Computed values

## hexagonal tungsten carbide
HSE06 + spin-orbit coupling results
σ_a/τ (undoped, 300 K): 110 ×10¹⁸ per Ω m s
σ_a/τ (undoped, 600 K): 110 ×10¹⁸ per Ω m s
σ_a/τ (undoped, 900 K): 120 ×10¹⁸ per Ω m s
intrinsic c-axis conductivity normalised by the relaxation time τ at 300 K: 150 ×10¹⁸ per Ω m s
intrinsic c-axis conductivity normalised by the relaxation time τ at 600 K: 150 ×10¹⁸ per Ω m s
intrinsic c-axis conductivity normalised by the relaxation time τ at 900 K: 150 ×10¹⁸ per Ω m s